| crystal | functional | remark | result |
|---|---|---|---|
| LuNiSb(110) (F-43m) on a K2O(110) (Fm-3m) substrate, lattice match 2 | r2SCAN+rVV10 | - | work of separation 1.30 J/m²; shortest distance across 2.01 Å; interface dipole 2.94 eV |
| Pm-3m HfRu(110) on P-43m Cu3VS4(110) | r2SCAN+rVV10 | this method failed a lab check: work of separation | work of separation 2.07 J/m² |
| R-3m PtCoO2(0001) on I4/mcm CuAl2(101), fit 2 | r2SCAN+rVV10 | - | work of separation 5.68 J/m²; shortest distance across 2.34 Å; contact potential 0.785 eV |
| Rb2S(111) (Fm-3m) on a Ba2ZnN2(110) (I4/mmm) substrate | r2SCAN+rVV10 | - | work of separation 0.28 J/m²; shortest distance across 3.09 Å; interface dipole -1.13 eV |
| Fm-3m PtSn2(111) on Cmce Ga(100) | r2SCAN+rVV10 | - | work of separation 1.14 J/m²; shortest distance across 2.72 Å; contact potential -0.137 eV |
| P63/mmc MoS2(0001) on I-42m Ag2ZnSnS4(001) | r2SCAN+rVV10 | - | work of separation 0.403 J/m²; shortest distance across 2.55 Å; interface dipole -0.380 eV |
| F-43m GaAs(111)B on F-43m AlP(111)A, fit 3 | r2SCAN+rVV10 | - | work of separation 2.53 J/m²; shortest distance across 2.36 Å |
| RbLuSe2(10-14) (R-3m) on a ZrSiO4(110) (I41/amd) substrate | r2SCAN+rVV10 | - | work of separation 0.443 J/m²; shortest distance across 2.31 Å; interface dipole -0.406 eV |